Calculated properties

## Mg2RhIr in Cm
r2SCAN results
density of states at the Fermi level with spin-orbit coupling: 0.28 per eV per atom
cohesive energy per atom with spin-orbit coupling (SOC): 4.16 eV per atom

## TaV in Cmcm
r2SCAN results
density of states at the Fermi level with spin-orbit coupling: 0.68 per eV per atom
cohesive energy per atom with spin-orbit coupling (SOC): 6.14 eV per atom

## In3Sn4Te8 in C2/m
r²SCAN+rVV10 results
density of states at the Fermi level with spin-orbit coupling: 0.36 per eV per atom

## K2PaTeO6 in P4mm
r2SCAN results
density of states at the Fermi level with spin-orbit coupling: 0.15 per eV per atom

## Mg4Rh5Ir in P4/mmm
r2SCAN results
density of states at the Fermi level with spin-orbit coupling: 0.61 per eV per atom
cohesive energy per atom with spin-orbit coupling (SOC): 4.26 eV per atom

## Y5Mn2Te2 in Cmcm
r²SCAN+rVV10 results
density of states at the Fermi level with spin-orbit coupling: 0.51 per eV per atom

## HfNiSi in P63mc
r2SCAN results
density of states at the Fermi level with spin-orbit coupling: 0.19 per eV per atom
cohesive energy per atom with spin-orbit coupling (SOC): 5.94 eV per atom

## CaAu2GaGe in P4/nmm
r2SCAN results
density of states at the Fermi level with spin-orbit coupling: 0.41 per eV per atom

## BaPt4Ga4 in P42/nmc
r2SCAN results
density of states at the Fermi level with spin-orbit coupling: 0.36 per eV per atom

## Hf2B3 in Cmcm
r2SCAN results
density of states at the Fermi level with spin-orbit coupling: 0.23 per eV per atom
cohesive energy per atom with spin-orbit coupling (SOC): 7.08 eV per atom

## BiAs3 in R-3m
r²SCAN+rVV10 results
density of states at the Fermi level with spin-orbit coupling: 0.11 per eV per atom

## La3Pd7Au2 in R-3m
r2SCAN results
density of states at the Fermi level with spin-orbit coupling: 0.50 per eV per atom

## GdReB4 in Pbam
r2SCAN results
density of states at the Fermi level with spin-orbit coupling: 0.24 per eV per atom

## SrMgCuSn2 in I-4m2
r2SCAN results
density of states at the Fermi level with spin-orbit coupling: 0.22 per eV per atom

## Au2GeBi2 in P-1
r2SCAN results
density of states at the Fermi level with spin-orbit coupling: 0.43 per eV per atom

## CeAuIn in P-62m
r2SCAN results
density of states at the Fermi level with spin-orbit coupling: 0.51 per eV per atom

## PtGa5 in I4/mcm
r2SCAN results
density of states at the Fermi level with spin-orbit coupling: 0.13 per eV per atom

## Ti4CSb2 in I4/mmm
r2SCAN results
density of states at the Fermi level with spin-orbit coupling: 0.76 per eV per atom

## TaNbMn2 in P4/mmm
r2SCAN results
density of states at the Fermi level with spin-orbit coupling: 0.26 per eV per atom
cohesive energy per atom with spin-orbit coupling (SOC): 5.14 eV per atom

## Sr3IrZn3 in C2/m
r2SCAN results
density of states at the Fermi level with spin-orbit coupling: 0.59 per eV per atom

## ThCr4Al8 in I4/mmm
r2SCAN results
density of states at the Fermi level with spin-orbit coupling: 0.35 per eV per atom

## YScAu2 in P4/mmm
r2SCAN results
density of states at the Fermi level with spin-orbit coupling: 0.56 per eV per atom

## Cu6AlSn in P-6m2
r2SCAN results
density of states at the Fermi level with spin-orbit coupling: 0.29 per eV per atom

## BiCuSnTe3 in P21/m
r²SCAN+rVV10 results
density of states at the Fermi level with spin-orbit coupling: 0.27 per eV per atom

## Ag2Au6Sn in C2/m
r2SCAN results
density of states at the Fermi level with spin-orbit coupling: 0.29 per eV per atom

## Ca2PdSn2 in P4/mbm
r2SCAN results
density of states at the Fermi level with spin-orbit coupling: 0.24 per eV per atom

## Sc2HfNi4Ge4 in Immm
r2SCAN results
density of states at the Fermi level with spin-orbit coupling: 0.61 per eV per atom

## Y5Al2Sn in I4/mcm
r2SCAN results
density of states at the Fermi level with spin-orbit coupling: 0.62 per eV per atom

## Y2Rh4Sn3 in Cmce
r2SCAN results
density of states at the Fermi level with spin-orbit coupling: 0.56 per eV per atom

## NiPtAg2 in P4mm
r2SCAN results
density of states at the Fermi level with spin-orbit coupling: 0.69 per eV per atom

## LaScIr4 in F-43m
r2SCAN results
density of states at the Fermi level with spin-orbit coupling: 0.71 per eV per atom
cohesive energy per atom with spin-orbit coupling (SOC): 6.30 eV per atom

## Ba2ScSb2 in Ibam
r²SCAN+rVV10 results
density of states at the Fermi level with spin-orbit coupling: 0.29 per eV per atom